formula & symmetry & method & remark & result \\
\hline
Bi2CaO6Pd & R3 & r²SCAN + SOC & The undoped crystal's own electrons and holes change the coefficient by 10 μV/K or more up to 10¹⁸ per cm³ at 900 K, and the second set's often at heavier doping and lower temperature too. Those values hang on the gap, and on giving electrons and holes the same relaxation time. r2SCAN usually makes a gap too narrow. HSE06 gives these bands a gap of 2.23 eV & thermopower S (undoped, T = 600 K) -563 μV/K; thermopower S (undoped, T = 900 K) -453 μV/K \\
CTlZr2 & P63/mmc & HSE06 + SOC & - & thermopower S (undoped, T = 600 K) 10 μV/K; thermopower S (undoped, T = 900 K) 13 μV/K \\
As4Se3 & R-3m & r²SCAN + SOC & The undoped crystal's own electrons and holes change the coefficient by 10 μV/K or more up to 10¹⁹ per cm³ at 300 K, up to 10²⁰ at 600 K and up to 10²⁰ at 900 K, and the second set's often at heavier doping and lower temperature too. Those values, of which some even have their sign reversed, hang on the gap, and on giving electrons and holes the same relaxation time. r2SCAN usually makes a gap too narrow. HSE06 gives these bands a gap of 0.14 eV & thermopower S (undoped, T = 300 K) 15 μV/K; thermopower S (undoped, T = 600 K) -24 μV/K; thermopower S (undoped, T = 900 K) -48 μV/K \\
La2O6PdZn & P21/c & r²SCAN + SOC & - & Seebeck coefficient S of the undoped material in its most conductive direction at 900 K -678 μV/K; thermoelectric power of the undoped crystal along its second-best conducting axis at 900 K -727 μV/K; S (undoped, third-best conducting axis, 900 K) -699 μV/K \\
CaS3Sn2 & I4/mmm & HSE06 + SOC & - & a-axis Seebeck coefficient αa (undoped, T = 300 K) 227 μV/K; a-axis Seebeck coefficient αa (undoped, T = 600 K) 110 μV/K; a-axis Seebeck coefficient αa (undoped, T = 900 K) 75 μV/K; intrinsic Seebeck coefficient along the c axis at room temperature 334 μV/K; intrinsic Seebeck coefficient along the c axis at 600 K 80 μV/K \\
Cu3OPSe3 & Cm & HSE06 + SOC & - & Seebeck coefficient S of the undoped material in its most conductive direction at 600 K -440 μV/K; Seebeck coefficient S of the undoped material in its most conductive direction at 900 K -298 μV/K; thermoelectric power of the undoped crystal along its second-best conducting axis at 600 K -757 μV/K; thermoelectric power of the undoped crystal along its second-best conducting axis at 900 K -515 μV/K; S (undoped, third-best conducting axis, 900 K) 176 μV/K \\
Zn2SnSiAs4 & I-42m & HSE06 + SOC & - & a-axis Seebeck coefficient αa (undoped, T = 600 K) -330 μV/K; a-axis Seebeck coefficient αa (undoped, T = 900 K) -234 μV/K; intrinsic Seebeck coefficient along the c axis at 600 K -204 μV/K; intrinsic Seebeck coefficient along the c axis at 900 K -99 μV/K \\
LaAuGe & P63mc & r²SCAN + SOC & The undoped crystal's own electrons and holes change the coefficient by 10 μV/K or more up to 10²⁰ per cm³ at 300 K, up to 10²⁰ at 600 K and up to 10²¹ at 900 K, and the second set's often at heavier doping and lower temperature too. Those values, of which some even have their sign reversed, hang on the overlap, and on giving electrons and holes the same relaxation time. r2SCAN can close a real gap & a-axis Seebeck coefficient αa (undoped, T = 300 K) -5 μV/K; a-axis Seebeck coefficient αa (undoped, T = 600 K) 1 μV/K; a-axis Seebeck coefficient αa (undoped, T = 900 K) 9 μV/K; intrinsic Seebeck coefficient along the c axis at room temperature -28 μV/K; intrinsic Seebeck coefficient along the c axis at 600 K -70 μV/K; intrinsic Seebeck coefficient along the c axis at 900 K -105 μV/K \\
beta-ITe & C2/m & r²SCAN + SOC & The undoped crystal's own electrons and holes change the coefficient by 10 μV/K or more up to 10¹⁸ per cm³ at 600 K and up to 10¹⁹ at 900 K, and the second set's often at heavier doping and lower temperature too. Those values, of which some even have their sign reversed, hang on the gap, and on giving electrons and holes the same relaxation time. r2SCAN usually makes a gap too narrow & thermopower S (undoped, T = 600 K) -401 μV/K; thermopower S (undoped, T = 900 K) -306 μV/K \\
lautite (AsCuS) & - & r²SCAN + SOC & The undoped crystal's own electrons and holes change the coefficient by 10 μV/K or more up to 10¹⁹ per cm³ at 300 K, up to 10²⁰ at 600 K and up to 10²⁰ at 900 K, and the second set's often at heavier doping and lower temperature too. Those values, of which some even have their sign reversed, hang on the overlap, and on giving electrons and holes the same relaxation time. r2SCAN can close a real gap. HSE06 gives these bands a gap of 0.57 eV & a-axis Seebeck coefficient αa (undoped, T = 300 K) -84 μV/K; a-axis Seebeck coefficient αa (undoped, T = 600 K) 1 μV/K; a-axis Seebeck coefficient αa (undoped, T = 900 K) 77 μV/K; undoped b-axis Seebeck coefficient at room temperature -67 μV/K; undoped b-axis Seebeck coefficient at 600 K -118 μV/K; undoped b-axis Seebeck coefficient at 900 K -134 μV/K \\
Bi2SeTe2 & P21/m & r²SCAN + SOC & The undoped crystal's own electrons and holes change the coefficient by 10 μV/K or more up to 10¹⁹ per cm³ at 300 K, up to 10²⁰ at 600 K and up to 10²¹ at 900 K, and the second set's often at heavier doping and lower temperature too. Those values, of which some even have their sign reversed, hang on the gap, and on giving electrons and holes the same relaxation time. r2SCAN usually makes a gap too narrow. HSE06 gives these bands a gap of 0.17 eV & Seebeck coefficient S of the undoped material in its most conductive direction at room temperature -161 μV/K; Seebeck coefficient S of the undoped material in its most conductive direction at 600 K -205 μV/K; Seebeck coefficient S of the undoped material in its most conductive direction at 900 K -194 μV/K; thermoelectric power of the undoped crystal along its second-best conducting axis at room temperature -94 μV/K; thermoelectric power of the undoped crystal along its second-best conducting axis at 900 K 31 μV/K \\
Cu2S2SeSi & Imm2 & r²SCAN + SOC & The undoped crystal's own electrons and holes change the coefficient by 10 μV/K or more up to 10¹⁹ per cm³ at 600 K and up to 10²⁰ at 900 K, and the second set's often at heavier doping and lower temperature too. Those values, of which some even have their sign reversed, hang on the gap, and on giving electrons and holes the same relaxation time. r2SCAN usually makes a gap too narrow. HSE06 gives these bands a gap of 1.26 eV & a-axis Seebeck coefficient αa (undoped, T = 300 K) -378 μV/K; a-axis Seebeck coefficient αa (undoped, T = 600 K) -254 μV/K; a-axis Seebeck coefficient αa (undoped, T = 900 K) -220 μV/K; undoped b-axis Seebeck coefficient at room temperature -865 μV/K; undoped b-axis Seebeck coefficient at 600 K -476 μV/K; undoped b-axis Seebeck coefficient at 900 K -321 μV/K \\